Computed values

PET-OMat-S (machine-learned potential) predicts that AlGa2In2As5 [R3m, #160] has a cell volume (hexagonal axes) of 781.9 Å³, a number of formula units Z of 3 and a volume per atom of 26.06 Å³.
HSE06 hybrid DFT predicts that Al3Ni2La [P6/mmm, #191] has a cell volume of 101.0 Å³ and a number of atoms in the cell of 6.
r²SCAN+U gives RhNiSr2O6 [P21/c, #14] a cell volume (Z = 2) of 240.4 Å³ and a volume per atom of 12.02 Å³.
r2SCAN meta-GGA gives Mo3O9·H2O [P1, #1] a cell volume of 179.8 Å³ and a number of formula units Z of 1.
SevenNet-l3i5 (machine-learned potential) gives Zn2STe [P-4m2] a cell volume of 99.13 Å³, a number of formula units Z of 1 and a volume per atom of 24.78 Å³.
PET-OMat-S (machine-learned potential) gives Ga4In3PtSr2 [P-4m2, #115] a cell volume (Z = 1) of 242.2 Å³.
PET-OMAD-S (machine-learned potential) predicts that MoTaSi [Fmmm, #69] has a cell volume (Z = 8) of 359.8 Å³.
DFT (PBEsol) predicts that Hf2P2S [P-3m1, #164] has a cell volume (5 atoms) of 88.15 Å³.
MACE-MPA-0 (machine-learned potential) predicts that Au2Sb [P4/nmm, #129] has a cell volume of 128.8 Å³, a number of formula units Z of 2 and a volume per atom of 21.47 Å³.
r²SCAN+U predicts that CoMn2Ti3P6O24 [P1, #1] has a cell volume of 445.3 Å³ and a number of formula units Z of 1.
DFT-LDA gives Pt3Cd [R-3m] a cell volume (hexagonal axes, Z = 3) of 186.3 Å³ and a volume per atom of 15.52 Å³.
DFT (PBEsol) gives AlLuSi [I41md, #109] a cell volume (12 atoms) of 226.0 Å³.
CHGNet 0.3.0 (machine-learned potential) gives MoTiLi2O6 [Pmm2, #25] (remark: doubtful: it relaxed to a cell whose proportions differ from the given one's by over 8%) a cell volume of 122.9 Å³, a number of formula units Z of 1 and a volume per atom of 12.29 Å³.
PET-MAD-S 1.6 (machine-learned potential) gives ZnMg6O7 [R-3m, #166] a cell volume (hexagonal axes, 42 atoms) of 392.9 Å³ and a volume per atom of 9.355 Å³.
HSE06 hybrid DFT predicts that BaAgBiSe3 [Cmcm] has a cell volume of 671.5 Å³ and a number of atoms in the cell of 24.
r²SCAN+rVV10 gives Pt4Se3Br2 [C2/c] a cell volume of 825.8 Å³ and a number of atoms in the cell of 36.
MACE-MPA-0 (machine-learned potential) gives rhombohedral NbLiO3 [R3c, #161] a cell volume (hexagonal axes, Z = 6) of 335.5 Å³.
r²SCAN+D3 gives Ti2HfN3Br3 [Pmmn, #59] a cell volume of 345.1 Å³ and a number of atoms in the cell of 18.
HSEsol predicts that In3GaP3As [R3m] has a cell volume (hexagonal axes) of 584.4 Å³ and a number of formula units Z of 3.
r2SCAN meta-GGA predicts that Ru3Nb [I4/mmm, #139] has a cell volume (Z = 2) of 116.5 Å³.
r2SCAN meta-GGA predicts that Li2CoGeO4 [Pc] has a cell volume of 173.0 Å³ and a number of formula units Z of 2.
PBE+D3(BJ) predicts that ordered Hf0.5Zr0.5Cl4 [P2, #3] (remark: doubtful) has a cell volume of 274.1 Å³ and a number of atoms in the cell of 10.
r2SCAN meta-GGA predicts that AlNdF6 [R-3, #148] has a cell volume (hexagonal axes, 24 atoms) of 350.2 Å³ and a volume per atom of 14.59 Å³.
PET-OMat-S (machine-learned potential) gives Al2GaBSb4 [R3m, #160] a cell volume (hexagonal axes, 24 atoms) of 653.2 Å³ and a volume per atom of 27.22 Å³.